Computed values

- Pb6S2Te3Se (space group C2, #5): r2SCAN unit-cell volume 749.1 Å³, number of atoms in the cell 24
- InAg5PO6 (space group P312, #149): PBEsol conventional cell volume (13 atoms) 162.6 Å³
- Al23Y11Ge2N36 (space group P1, #1): r2SCANh unit cell volume (Z = 1) 884.9 Å³, volume per atom 12.29 Å³
- silver indium selenide (Ag3InSe2) (space group R32, #155): r2SCAN cell volume (hexagonal axes, 18 atoms) 400.8 Å³, volume per atom 22.27 Å³
- Fe3Ni2 intermetallic (space group C2/m, #12): PET-OMat-S (machine-learned potential) volume of the unit cell 113.6 Å³, number of atoms in the cell 10
- cerium lanthanum tantalum selenide (CeLaTa2Se2) (space group P4mm, #99): SevenNet-l3i5 (machine-learned potential) cell volume 156.6 Å³, number of formula units Z 1, volume per atom 26.10 Å³
- RbFeF3 (space group C2/m): r2SCAN+rVV10 volume of the unit cell 590.0 Å³, number of atoms in the cell 40
- aluminium antimonide (AlSb) (space group F-43m, #216): SCAN volume of the conventional unit cell 233.3 Å³, number of atoms in the cell 8